Within PBE+U, Eu2 O7 Ta2 (Cmcm) is found to have a largest local spin magnetic moment μ_spin of 6.720 Bohr magnetons.

Within mBJ, Na3Mn2BiO6 (C2) (+2.25% biaxial strain in the (001) plane, other dimensions held) is found to have a largest local spin magnetic moment μ_spin of 3.581 Bohr magnetons.

Within HISS, the (100) surface of IrF4 (Fdd2) (11.7 Å film) is found to have a largest local spin magnetic moment μ_spin of 1.702 Bohr magnetons.

rhombohedral lanthanum cobalt manganite(11-20) surface (8.2 Å film) was studied in hybrid DFT (HSE06), where its largest local spin magnetic moment μ_spin equals 2.844 Bohr magnetons.

Br1 Cl5 Fr2 Mn2 (Amm2) (+0.8% uniaxial strain along [100]) was studied in hybrid DFT (HSE06) (remark: not the ground state), where its largest local spin magnetic moment μ_spin equals 4.615 Bohr magnetons.

Mg2 Ni1 O3 (Immm) was studied in DFT (r2SCAN), where its largest local spin magnetic moment μ_spin equals 1.608 Bohr magnetons.

Within PBEsol+U, B2 Ba2 Co1 O6(100) surface (C2/m) (12.5 Å film) (remark: not the ground state) is found to have a largest local spin magnetic moment μ_spin of 2.756 Bohr magnetons.

Within TASK, Cd1 Ni1 O2 (Pmmm) is found to have a largest local spin magnetic moment μ_spin of 1.643 Bohr magnetons.

Cr1 Cu1 O3 S1 Sr2 (Pmmn) (spins parallel) was studied in DFT (r2SCAN), where its largest local spin magnetic moment μ_spin equals 2.654 Bohr magnetons.

Within hybrid DFT (HSE06), a (100) film of Ca2CuFeO3S (about 8 Å thick) is found to have a largest local spin magnetic moment μ_spin of 4.009 Bohr magnetons.

Ba3 S6 Ti2 (I4/mmm) (+1% biaxial strain in the (001) plane, other dimensions held) was studied in hybrid DFT (HSE06), where its largest local spin magnetic moment μ_spin equals 0.836 Bohr magnetons.

Within SCAN0, chromium sulfide chloride (P3m1) (at 6 GPa) is found to have a largest local spin magnetic moment μ_spin of 3.076 Bohr magnetons.